- (ClOF3)2(Cl2) (#2): r²SCAN+rVV10 heat of formation -0.51 eV atom⁻¹
- AgCuBr2 (#111): r²SCAN+rVV10 heat of formation -0.32 eV atom⁻¹
- Zr4O2N3F3 (#1): r²SCAN+D4 heat of formation -3.10 eV atom⁻¹
- PdPt3Al2 (#11), spin polarization neglected: DFT (PBE) heat of formation -0.85 eV atom⁻¹
- Sm3SnC (Pm-3m): DFT (r2SCAN) heat of formation -0.67 eV atom⁻¹
- NiFeTe2 (#164): DFT (r2SCAN) heat of formation 0.00 eV atom⁻¹
- Na2Pb2Fe5O11 (#1): r²SCAN+rVV10 heat of formation -1.49 eV atom⁻¹
- Ga3AsS3 (#31): DFT (r2SCAN) heat of formation -0.65 eV atom⁻¹
- NaGeOsO6 (#149): DFT (r2SCAN) heat of formation -1.40 eV atom⁻¹
- BaPb3Se4 (#221): DFT (PBEsol) heat of formation -0.89 eV atom⁻¹
- Bi2S3 (#166): HSE06+D3 heat of formation -0.39 eV atom⁻¹; vs experiment: Bi2S3 (bismuthinite, Pnma): formation enthalpy -143.1 kJ/mol
- Ga2AlPAs2 (#119): DFT (PBEsol) heat of formation -0.37 eV atom⁻¹
- Lu2Th2O7 (#227): DFT (r2SCAN) heat of formation -3.90 eV atom⁻¹
- VTaCN (#187): SevenNet-0 (machine-learned potential) heat of formation -0.69 eV atom⁻¹
- Pb3W2Tc2O13 (P1): r²SCAN+U heat of formation -1.86 eV atom⁻¹
- NaTiIr2 (#225): DFT (r2SCAN) heat of formation -0.22 eV atom⁻¹
- LiRh6BeP3 (P-6m2): DFT (r2SCAN) heat of formation -0.72 eV atom⁻¹
- GaAl2BN4 (I-42m): PET-MAD-S 1.6 (machine-learned potential) heat of formation -1.16 eV atom⁻¹
- LuPd2Al (#62): DFT (r2SCAN) heat of formation -0.93 eV atom⁻¹
- LaSbSe (#129): DFT (r2SCAN) heat of formation -1.76 eV atom⁻¹
- ScInYN3 (#156): SevenNet-0 (machine-learned potential) heat of formation -1.12 eV atom⁻¹
- tetragonal MnCuAs (#129): DFT (r2SCAN) heat of formation -0.24 eV atom⁻¹
- Ca3N5 (I4/mmm): DFT (r2SCAN) heat of formation -0.58 eV atom⁻¹
- SrGa2As2 (#166): DFT (r2SCAN) heat of formation -0.78 eV atom⁻¹